{"compound": "BaZnBiAs", "space_group": "I4/mmm", "system": "(114) surface", "method": "r2SCAN+rVV10", "surface energy [J/m²]": 0.69}
{"compound": "PoO2", "space_group": "No. 225", "system": "(100) surface", "method": "r2SCAN", "remark": "perhaps lowered by a distortion", "surface energy [J/m²]": 0.67}
{"compound": "BiCuOTe", "space_group": "No. 129", "system": "(101) surface", "method": "r2SCAN+rVV10", "surface energy [J/m²]": 0.56}
{"compound": "MnFeSi2", "space_group": "No. 4", "system": "(11-1) surface", "method": "r2SCAN", "surface energy [J/m²]": 2.01}
{"compound": "ScGa2RhO6", "space_group": "P-3m1", "system": "(10-11) surface", "method": "r2SCAN", "surface energy [J/m²]": 1.37}
{"compound": "CuMgZn8S9Cl", "space_group": "No. 26", "system": "(010) surface", "method": "r2SCAN+rVV10", "surface energy [J/m²]": 0.15}
{"compound": "TaNiB", "space_group": "No. 62", "system": "(101) surface, no spin", "method": "r2SCAN", "surface energy [J/m²]": 3.63}
{"compound": "Ag2O3", "space_group": "No. 43", "system": "(101) surface", "method": "r2SCAN", "remark": "may be polar", "surface energy [J/m²]": 0.87}